Calculations on K3CrO4 [Fmm2] with r2SCAN+U yield a largest local spin moment inside an integration sphere of 0.77 μ_B.
Calculations on Nb3ZnN [Cmcm] with r²SCAN yield a NN Nb–N separation of 2.15 Å and a NN Nb–Zn separation of 2.65 Å.
With r²SCAN, we obtain for Ni2CoS3 [P3m1] an electronic DOS at the Fermi energy of 0.47 per eV per atom.
With r²SCAN, we obtain for Ruddlesden-Popper Ba2ZrO4 a Ba-projected mean phonon frequency of 100 cm-1, a Zr-projected mean phonon frequency of 232 cm-1 and an O-projected mean phonon frequency of 333 cm-1.
With r²SCAN, we obtain for Y3CuGa2Al3 [P-62m] a volume-normalised absorption cross-section of a small spherical particle in water over 400–700 nm of 14 μm²/μm³ and a volume-normalised absorption cross-section of a small spherical particle in water over 700–1350 nm of 4.9 μm²/μm³.
Calculations on TaAg [Pm-3m] (lattice fixed to that of TaRu) with GGA-PBEsol yield an electronic density of states near the Fermi level (within about 0.2 eV) of 0.655 states/eV per atom and an average vF of 3.616 10⁵ m/s.
Calculations on Li2Nb3O6H [P-6m2] with r²SCAN yield a B0 of 178 GPa.
Calculations on YPd2In [P63/mmc] with r²SCAN yield a number of 5p electrons per indium atom in filled states of 2.1 and a barycentre of the filled part of the In 5p band referenced to the Fermi energy of -2.78 eV.